Calculated properties

1. Sn$_{2}$Ni$_{4}$La$_{3}$ [C2/m]: r2SCAN meta-GGA energy above the convex hull 60 meV/atom, cohesive energy E$_{c}$ 4.60 eV/atom, DOS(E$_{F}$) 0.58 per eV per atom, band value of the electronic specific heat coefficient 12.33 mJ/(mol K²), mass density 7.63 g/cm³, ΔE$_{f}$ with SOC -0.501 eV/atom
2. TlCuHg2F8 [P-1]: r2SCAN meta-GGA energy above the convex hull 61 meV/atom, cohesive energy E$_{c}$ 2.87 eV/atom, DOS(E$_{F}$) 0.05 per eV per atom, band value of the electronic specific heat coefficient 1.3 mJ/(mol K²), mass density 8.04 g/cm³, ΔE$_{f}$ with SOC -1.688 eV/atom
3. Nb$_{8}$Ti [I4/mmm]: r2SCAN meta-GGA energy above the convex hull 17 meV/atom, cohesive energy E$_{c}$ 6.22 eV/atom, DOS(E$_{F}$) 1.52 per eV per atom, band value of the electronic specific heat coefficient 32.22 mJ/(mol K²), mass density 8.15 g/cm³
4. Ga$_{7}$IrLa$_{2}$ [P$\bar{4}$m2]: r2SCAN meta-GGA energy above the convex hull 85 meV/atom, cohesive energy E$_{c}$ 4.11 eV/atom, DOS(E$_{F}$) 0.37 per eV per atom, band value of the electronic specific heat coefficient 8.8 mJ/(mol K²), mass density 8.06 g/cm³, ΔE$_{f}$ with SOC -0.620 eV/atom
5. La$_{2}$B$_{3}$Br [P$\bar{6}$m2]: r2SCAN meta-GGA energy above the convex hull 2 meV/atom, cohesive energy E$_{c}$ 5.59 eV/atom, DOS(E$_{F}$) 0.45 per eV per atom, band value of the electronic specific heat coefficient 6.42 mJ/(mol K²), mass density 5.67 g/cm³
6. Pt$_{2}$LaSrP$_{2}$ [P$\bar{3}$m1]: r2SCAN meta-GGA energy above the convex hull 0.0 meV/atom, cohesive energy E$_{c}$ 5.39 eV/atom, DOS(E$_{F}$) 0.19 per eV per atom, band value of the electronic specific heat coefficient 2.76 mJ/(mol K²), mass density 8.69 g/cm³, ΔE$_{f}$ with SOC -1.399 eV/atom
7. ZnCo$_{4}$Nb [F$\bar{4}$3m]: r2SCAN meta-GGA energy above the convex hull 94 meV/atom, cohesive energy E$_{c}$ 4.50 eV/atom, DOS(E$_{F}$) 1.14 per eV per atom, band value of the electronic specific heat coefficient 16.14 mJ/(mol K²), mass density 8.82 g/cm³
8. Pa5NpN6 [C2/m]: r2SCAN meta-GGA energy above the convex hull 0.0 meV/atom, cohesive energy E$_{c}$ 7.18 eV/atom, DOS(E$_{F}$) 0.61 per eV per atom, band value of the electronic specific heat coefficient 17.2 mJ/(mol K²), mass density 13.55 g/cm³, ΔE$_{f}$ with SOC -1.782 eV/atom